DFT results

Cu₅O₂(PO₄)₂ (P1̄, No. 2), temperature: 300, mass of: P, mass: 74.9; Boltzmann equation in r2SCAN+U, with P's mass set to 74.9 (remark: without scattering by spins); lattice thermal conductivity along the b axis at room temperature (BTE, r2SCAN+U) with the atomic mass of one element modified 1.73 W/(m K); phonon thermal conductivity in the c direction at room temperature from the BTE with r2SCAN+U force constants and an artificial mass for one element 1.54 W/(m K)